Simulation summary

formula & space group & method & remark & result \\
\hline
Sc2AsSe & Pmmn, orthorhombic & DFT-HSE06 & - & unit-cell volume 162.6 Å³; number of formula units Z 2 \\
LiSbO2 & C2/c, monoclinic & DFT-r2SCAN & - & unit-cell volume 254.2 Å³; number of formula units Z 4; volume per atom 15.89 Å³ \\
HfTa2NbSi4 & Pmm2 & DFT-r2SCAN & - & unit-cell volume (8 atoms) 130.5 Å³; volume per atom 16.31 Å³ \\
Sr2PtAuZn12 & I4/mmm & HSE03 & - & unit-cell volume (Z = 2) 641.8 Å³ \\
Ta8CaO18F6 & Pmmm, orthorhombic & DFT-r2SCAN & - & unit-cell volume (33 atoms) 468.6 Å³ \\
YNiIn2 & Cmcm & r²SCAN+rVV10 & - & unit-cell volume 325.1 Å³; number of formula units Z 4 \\
SnHgSr2 & Cmcm, orthorhombic & r²SCAN+rVV10 & - & unit-cell volume 502.9 Å³; number of formula units Z 4 \\
AlTiO3 & R-3, rhombohedral & MACE-MPA-0 (machine-learned potential) & - & unit-cell volume (hexagonal axes) 290.4 Å³; number of formula units Z 6; volume per atom 9.679 Å³ \\
Ru11Rh & Pmm2 & SevenNet-l3i5 (machine-learned potential) & - & unit-cell volume (12 atoms) 167.2 Å³ \\
Mg2Y2AgAu3 & I4mm & DFT-r2SCAN & - & unit-cell volume (Z = 2) 328.9 Å³ \\
PbSb2S4 & R-3m, rhombohedral & rev-vdW-DF2 & - & unit-cell volume (hexagonal axes, Z = 3) 525.0 Å³; volume per atom 25.00 Å³ \\
Cd2CaSb2 & P-3m1, trigonal & PET-OMAD-S (machine-learned potential) & - & unit-cell volume (Z = 1) 139.1 Å³; volume per atom 27.83 Å³ \\
C18H18Cl2N2O2 & P-1, triclinic & r²SCAN+D3(BJ) & - & unit-cell volume 406.3 Å³; number of formula units Z 1; volume per atom 9.675 Å³ \\
Mn3FeNi2 & P4/mmm & MEAM (force field) & doubtful: it relaxed to a cell whose proportions differ from the given one's by over 8% & unit-cell volume (Z = 1) 70.79 Å³ \\
NbFe4Al7 & P4/mmm & DFT-r2SCAN & - & unit-cell volume 163.9 Å³; number of atoms in the cell 12 \\
FeCuO & P4/nmm & DFT-PBEsol & not the ground state & unit-cell volume (6 atoms) 61.43 Å³ \\
Na2YSbO4 & P2/m & DFT-PBEsol & - & unit-cell volume (Z = 1) 111.1 Å³ \\
ZrHfC2 & R-3m, rhombohedral & MACE-MPA-0 (machine-learned potential) & - & unit-cell volume (hexagonal axes, 12 atoms) 154.8 Å³ \\
Hf2S2TeSe & P-1 & PBE+D3(BJ) & doubtful: it relaxed to a cell whose proportions differ from the given one's by over 8% & unit-cell volume 293.1 Å³; number of formula units Z 2 \\
CuV3Ta2 & R-3m, rhombohedral & PET-OMAD-S (machine-learned potential) & - & unit-cell volume (hexagonal axes) 255.2 Å³; number of atoms in the cell 18 \\
ReNaO4 & Cmcm, orthorhombic & DFT-PBE & - & unit-cell volume 431.5 Å³; number of formula units Z 4 \\
MoPt2-type Pt2W & - & r²SCAN+SOC & - & unit-cell volume 90.86 Å³; number of formula units Z 2 \\
Cd3SeTe2 & I-4m2, tetragonal & DFT (LDA) & - & unit-cell volume (Z = 2) 374.3 Å³; volume per atom 31.19 Å³ \\
Hf2WTiC4 & C2/m & MACE-MPA-0 (machine-learned potential) & - & unit-cell volume (16 atoms) 180.6 Å³ \\
Ca2LuTaO6 & P21/c & r²SCANh & - & unit-cell volume 254.8 Å³; number of formula units Z 2; volume per atom 12.74 Å³ \\
Ca3BaO4 & P4/mmm, tetragonal & DFT-HSE06 & - & unit-cell volume 128.1 Å³; number of formula units Z 1 \\
Li2MgPbS4 & I-4 & PET-MAD-S 1.6 (machine-learned potential) & - & unit-cell volume 368.5 Å³; number of formula units Z 2 \\
ZrN & P63/mmc & PET-OMat-S (machine-learned potential) & - & unit-cell volume (Z = 2) 48.60 Å³ \\
MnGe2 & I4/mcm, tetragonal & rVV10 & - & unit-cell volume 182.7 Å³; number of formula units Z 4; volume per atom 15.22 Å³ \\
BaHfAs2O8 & P-3m1 & DFT-r2SCAN & - & unit-cell volume (Z = 1) 194.2 Å³ \\
V2MnBaK2O8 & P-3m1, trigonal & DFT-r2SCAN & - & unit-cell volume (Z = 1) 206.7 Å³ \\
PbInPt10 & Pmmm, orthorhombic & MACE-MPA-0 (machine-learned potential) & - & unit-cell volume 199.4 Å³; number of atoms in the cell 12 \\